DFT results

1. tetragonal Y2PdAu3Al4 [P-4m2], iron on the palladium site, substituted fraction x = 1/4: r²SCAN+rVV10 (remark: doubtful: it includes the strain energy of another functional's geometry) substitution energy E_sub 1.84 eV
2. SbSI [C2/m], Br substituting for I, 1 in 12: r²SCAN+rVV10 substitution energy E_sub -0.28 eV
3. trigonal Bi4As2S3 [P-3m1], tellurium on the sulfur site (3-fold site), substituted fraction x = 1/12: HSE06+D3(BJ) substitution energy E_sub 0.34 eV
4. orthorhombic K2SiAs2 [Ibam], gallium on the silicon site, substituted fraction x = 1/10: DFT-LDA substitution energy E_sub 0.26 eV